triclinic CoMnB2O5 in P-1 / r2SCAN+U / hole eff. mass (2° from a) 2.4 m0 / hole effective mass at 14° from the c axis 37 m0
orthorhombic Cs2LiPuI5 in Cmc21 / r2SCAN+U / energy above hull (E_hull) 0.0 meV per atom / D_calc 4.55 g/cm3
Li3IBr2 in Imm2 / r2SCAN+rVV10 / energy separation between the two highest valence bands 0.36 eV
orthorhombic Ba2In2Si3O10S in Pca21 / DFT-r2SCAN / B/G 2.02 / longitudinal sound velocity vL 5.58 km s⁻¹ / vt 3.05 km s⁻¹ / average sound velocity 3.40 km s⁻¹ / ΘD 410 K / minimum lattice thermal conductivity 1.1 W/(m K)
K3Ba3Fe8Co4As12 in Cmmm / DFT-r2SCAN / atomic volume 21.1 Å³ per atom
rhombohedral K3Np3SnS8 in R-3m, 237Np Mössbauer spectrum / r2SCAN+rVV10 / Np isomer shift relative to NpAl2 14 mm/s
trigonal ordered Cd0.5Hg0.5MnTe2 in P3m1 / DFT-HSE06 (remark: not the ground state; without LO-TO splitting) / highest Γ-point phonon frequency 190 1/cm
rhombohedral AlSiS in R-3m / r2SCAN+rVV10 / calculated band-gap energy 1.09 eV
monoclinic Ba2CaSnS4 in P2/m / r2SCAN + spin-orbit coupling / Seebeck coefficient at zero doping and 900 K with 1/τ(E) ∝ DOS(E) -637 μV/K
hexagonal Mg2Co3O8 in P63mc / r2SCAN+U and HSE06 / frequency of the strongest IR mode 537 1/cm / maximum IR mode intensity 3482 km/mol / sum of IR intensities 9726 km/mol / ωLO,max 766 1/cm
hexagonal Mg2IrGe in P63/mmc / DFT-r2SCAN / unscreened Drude plasma energy 5.08 eV / smallest principal value of unscreened ħω_p 1.46 eV / lowest plasmon excitation energy 17.32 eV / solar absorptance of an opaque sample 48 % / width of the photon-energy range with hyperbolic dispersion 0.37 eV
triclinic Mn12O17F7 in P1 / r2SCAN+U / dNN(Mn–O) 1.82 angstrom / dNN(Mn–F) 1.95 angstrom
Cu2HgSnSe3S in Cm, interstitial H / r2SCAN with HSE06 band edges / donor level (1+/0) above Ev 0.40 eV / donor level (1+/0) below Ec 0.01 eV
rhombohedral SnAs3 in R-3m / DFT-r2SCAN / unscreened Drude plasma energy 3.88 eV / smallest principal value of unscreened ħω_p 3.59 eV / lowest plasmon excitation energy 16.98 eV / solar absorptance of an opaque sample 50 % / visible light transmittance of a 10 nm film 22 % / width of the photon-energy range with hyperbolic dispersion 0.00 eV
beta-Si3N4 in P63/m, platinum dopant on a silicon site / DFT-HSE06 / donor level (1+/0) above Ev 0.84 eV / donor level (1+/0) below Ec 4.93 eV / acceptor level (0/1-) above Ev 2.09 eV / acceptor level (0/1-) below Ec 3.68 eV / double acceptor level (1-/2-) above Ev 3.27 eV / double acceptor level (1-/2-) below Ec 2.50 eV
alpha-Al2O3 in R-3c, carbon–magnesium complex (C_Al–Mg_Al) / DFT-r2SCAN / E_bind (positive if bound) for C_Al^{••} + Mg_Al^{×} -> (C_Al-Mg_Al)^{••} 0.92 eV / E_bind (positive if bound) for C_Al^{•} + Mg_Al^{×} -> (C_Al-Mg_Al)^{•} 0.95 eV / E_bind (positive if bound) for C_Al^{•} + Mg_Al′ -> (C_Al-Mg_Al)^{×} 0.83 eV / E_bind (positive if bound) for C_Al^{×} + Mg_Al′ -> (C_Al-Mg_Al)′ 0.36 eV / E_bind (positive if bound) for C_Al′ + Mg_Al′ -> (C_Al-Mg_Al)′′ -0.05 eV
rhombohedral LaPd4In2Ga in R-3m / DFT-r2SCAN / lightness (L*) 76 / CIE 1976 a* coordinate 10 / colour coordinate b* 9 / CIELAB chroma C* 14
CeTi4S8 in R-3m / DFT-r2SCAN / formation energy from the elements -1.75 eV/atom
monoclinic Co2PdTa4S12 in C2/m / r2SCAN+rVV10 / calculated band-gap energy 0.00 eV
SrNbO3 in Pnma, interstitial N / DFT-r2SCAN / ΔV on adding one N atom 2.5 Å^3 / M_tot(host cell + one N atom) − M_tot(host cell) 0.00 μB
trigonal Ga5Sb3N6As2 in P3m1, in the unit cell of Ga5Al3N6As2 / MACE-MPA-0 (machine-learned potential) (remark: without LO-TO splitting) / highest Γ-point phonon frequency 763 1/cm
face-centered cubic Al(111) grown on rhombohedral LaCuO2(01-12) / r2SCAN+rVV10 (remark: this method failed a lab check: work of separation) / work of interfacial separation 1.06 J/m^2
orthorhombic ordered Ga0.2Al0.8P in Imm2, phosphorus interstitial, at the allowed chemical potentials that minimize its formation energy / r2SCAN with HSE06 band edges / E_form (EF at midgap) 3.51 eV
Cs3Ho2TmSe6 in C2/m / r2SCAN+rVV10 / electron mass parallel to the b-axis 0.42 m0 / electron effective mass along a 0.42 m0 / out-of-plane (⊥ ab) electron effective mass m* 0.54 m0
tetragonal SrGaN in P4/nmm, uniaxial strain ∥ [100]: -2% / optB88-vdW / D(E) averaged from about 0.2 eV below to about 0.2 eV above EF 0.167 states/eV per atom / strain energy Es 2.149 meV per atom / uniaxial stress (+ tensile, − compressive) -1.942 GPa
orthorhombic ZrPd2Pt in Cmcm / DFT-r2SCAN / compression modulus 202 GPa
trigonal Ca2Tl2N in P-3m1 / DFT-r2SCAN / optical reflectivity R at 450 nm 58 % / optical reflectivity R at 550 nm 61 % / optical reflectivity R at 633 nm 58 % / optical reflectivity R at 650 nm 60 %
tetragonal MnRuRh4 in P4/mmm / DFT-r2SCAN / largest spin magnetic moment in an atom-centered sphere 3.52 μB
cubic ordered InAs0.75P0.25 in P-43m, p-type carriers / r2SCAN + spin-orbit coupling (remark: The undoped crystal's own electrons and holes change the coefficient by 10 μV/K or more up to 10¹⁸ per cm³ at 600 K and up to 10¹⁹ at 900 K, and the second set's often at heavier doping and lower temperature too. Those values, of which some even have their sign reversed, hang on the gap, and on giving electrons and holes the same relaxation time. r2SCAN usually makes a gap too narrow. HSE06 gives these bands a gap of 0.57 eV) / Seebeck coefficient at room temperature and a carrier concentration of 1e+18 cm⁻³ 452 μV/K / Seebeck coefficient at room temperature and a carrier concentration of 1e+19 cm⁻³ 260 μV/K / Seebeck coefficient at room temperature and a carrier concentration of 1e+20 cm⁻³ 109 μV/K / Seebeck coefficient at room temperature and a carrier concentration of 1e+21 cm⁻³ 43 μV/K
tetragonal HfZrPt2AlBi in I-4, uniaxial strain ∥ [001]: +1% / PET-OMAD-S+D3(BJ) (machine-learned potential) / atomic volume 20.3 Å³ per atom
Y5PdIn4 in P4/mmm, (101) surface, 13.8 Å film / optB88-vdW / D(E) averaged from about 0.2 eV below to about 0.2 eV above EF 0.868 states/eV per atom
hexagonal Sb3Te4 in P63/m, in the unit cell of Sb3Se4 / DFT-HSE06 / calculated band-gap energy 0.00 eV